With GFN1-xTB (tight binding), we obtain for Al4SbAs3 (space group I-42m) a volume of the unit cell of 360.9 Å³, a number of atoms in the cell of 16 and a volume per atom of 22.55 Å³.
With GGA-PBEsol, we obtain for TiP-type ZrAs a cell volume V (8 atoms) of 159.3 Å³.
Calculations on tetragonal CsPb₂Br₅ with BLYP yield a unit cell volume of 1334 Å³, a number of atoms in the cell of 32 and a volume per atom of 41.69 Å³.
With GGA-PBEsol, we obtain for MoSn₃ (space group No. 136) a unit-cell volume of 376.5 Å³, a number of atoms in the cell of 16 and a volume per atom of 23.53 Å³.
With r2SCAN meta-GGA, we obtain for SrPdH3 (space group Pm-3m) a cell volume V (5 atoms) of 55.95 Å³.
With PET-OMat-S (machine-learned potential), we obtain for hcp Fe a unit-cell volume (2 atoms) of 20.41 Å³.
Calculations on MgAl₃B₈ (space group No. 69) with r2SCAN meta-GGA yield a cell volume (96 atoms) of 824.7 Å³ and a volume per atom of 8.591 Å³.
Calculations on B1 AgBr with r2SCAN meta-GGA yield a unit cell volume of 193.4 Å³ and a number of formula units Z of 4.
Calculations on Ti₂CoRuSi₂ (space group No. 160) with GGA-PBEsol yield a unit cell volume (hexagonal axes, Z = 3) of 273.1 Å³.
Calculations on Ar₃Rb₂K₄Te₃ (space group No. 139) with r2SCAN meta-GGA yield a unit cell volume (Z = 2) of 905.3 Å³ and a volume per atom of 37.72 Å³.
With r²SCAN+rVV10, we obtain for Nb₃Mo₃PtAl (space group No. 25) a volume of the unit cell (8 atoms) of 130.6 Å³ and a volume per atom of 16.32 Å³.
With HSE06 hybrid DFT, we obtain for Ba₆Ca₂HgSe₃O₁₈ (space group No. 71) a cell volume (Z = 2) of 827.4 Å³.